First-principles data

ThTi7O16(01-2) [P1] was studied in DFT (r2SCAN), where its surface energy σ equals 0.98 J m-2.